Calculated properties

- MgZn3Zr4Rh4 (space group I4mm), -0.8% uniaxial strain along [001]: PBEsol lowest q = 0 optical phonon frequency ν_opt (minus sign if imaginary) 56.86 1/cm
- orthorhombic Ca3MoN4 (space group No. 62): r2SCAN+SOC spin splitting of the valence band 0.00 meV, α (VB spin splitting) 0.00 eV Å, CB spin splitting 0.00 meV, SOC-induced spin-splitting parameter α (conduction band) 0.00 eV Å
- KGaSe2 (space group C2/c): r2SCAN+rVV10 K 3p PDOS per atom integrated over occupied states 6.0, occupied K 3p band center relative to the valence band maximum -13.29 eV, Ga 4s PDOS per atom integrated over occupied states 1.0, occupied Ga 4s band center relative to the valence band maximum -6.79 eV, Ga 4p PDOS per atom integrated over occupied states 1.8, Se 4p PDOS per atom integrated over occupied states 4.7
- monoclinic Al2Ge2O7 (space group No. 15), native Ge interstitial, under the most favorable growth conditions for the defect: r2SCAN with HSE06 band edges (remark: further charges may be stable) energy of formation for net charge +3 with the electron chemical potential at the VBM -4.19 eV, energy of formation for net charge +2 with the electron chemical potential at the VBM -2.83 eV, energy of formation for net charge +1 with the electron chemical potential at the VBM 1.51 eV, energy of formation for net charge 0 with the electron chemical potential at the VBM 4.43 eV
- tetragonal Nb4MoRu (space group No. 123): r²SCAN (remark: metallic, and in good metals electrons carry most of the heat) Pugh's ductility index (B/G) 2.77, longitudinal acoustic velocity 5.88 km s⁻¹, speed of sound (transverse waves) 2.90 km s⁻¹, average sound velocity 3.26 km s⁻¹, Debye temperature 378 K, minimal lattice thermal conductivity (k_min) 0.99 W m⁻¹ K⁻¹
- tetragonal Y5RuPd4 (space group No. 123): r²SCAN (remark: metallic, and in good metals electrons carry most of the heat) Pugh's ductility index (B/G) 2.59, longitudinal acoustic velocity 4.46 km s⁻¹, speed of sound (transverse waves) 2.25 km s⁻¹, average sound velocity 2.52 km s⁻¹, Debye temperature 272 K, minimal lattice thermal conductivity (k_min) 0.65 W m⁻¹ K⁻¹
- Cd4Al6O12Te (space group I-43m), electrons: HSE06+SOC thermopower S with 1e+18 carriers/cm³ at 900 K -505 μV K⁻¹, thermopower S with 1e+19 carriers/cm³ at 900 K -309 μV K⁻¹, thermopower S with 1e+20 carriers/cm³ at 900 K -133 μV K⁻¹
- tetragonal nickel gallium oxide (NiGa2O4) (space group No. 91): r2SCAN+U vibrational free energy F_vib at T = 50 K 71 meV per atom, vibrational free energy F_vib at T = 100 K 70 meV per atom, vibrational free energy F_vib at T = 200 K 64 meV per atom, vibrational free energy F_vib at T = 298 K 50 meV per atom, vibrational free energy F_vib at T = 600 K -27 meV per atom, vibrational free energy F_vib at T = 1000 K -183 meV per atom
- monoclinic CuAgCdSiS2Te2 (space group No. 5): N12 cell volume per atom 24.5 Å³ per atom
- amorphous Al65Si13Hf12Sr10 oxide: r2SCAN+rVV10 (remark: a learned potential made the glass) Cahill-Pohl minimum thermal conductivity at 300 K 1.1 W m⁻¹ K⁻¹, high-temperature minimum thermal conductivity (Cahill model) 1.4 W m⁻¹ K⁻¹, longitudinal sound velocity 6.24 km s⁻¹, shear wave velocity 3.39 km s⁻¹
- tetragonal RbLiMgSe2 (space group No. 119): PBEsol (remark: without LO-TO splitting) highest-frequency Γ mode without LO–TO splitting 371 1/cm
- ZrVB4 (space group P6/mmm): r²SCAN real part of the relative permittivity at 633 nm -3.2, imaginary dielectric function ε_2(633 nm) 15
- NbAuIn2 (space group P4/mmm): r²SCAN real part of the relative permittivity at 633 nm 10, imaginary dielectric function ε_2(633 nm) 16
- orthorhombic La3AcO4Cl4 (space group No. 25): r2SCAN shifted to the HSE06 gap zero-frequency electronic refractive index 1.95, high-frequency dielectric constant ε_∞ 3.80, real part of the complex refractive index at 589 nm 1.98, optical birefringence (λ → ∞) 0.028, Δn at 589 nm 0.029, ν_d 45
- hexagonal barium aluminum borate difluoride (BaAl(BO3)F2) (space group No. 176), p-type carriers: HSE06+SOC (remark: The holes are so heavy that they may hop rather than move in bands, which the calculation assumes) thermopower S with 1e+18 carriers/cm³ at 300 K 809 μV K⁻¹, thermopower S with 1e+19 carriers/cm³ at 300 K 611 μV K⁻¹, thermopower S with 1e+20 carriers/cm³ at 300 K 412 μV K⁻¹, thermopower S with 1e+21 carriers/cm³ at 300 K 212 μV K⁻¹
- rhombohedral Cs2Cu3HfF12 (space group No. 166): r²SCAN ab-plane effective electron mass 2.5 m_e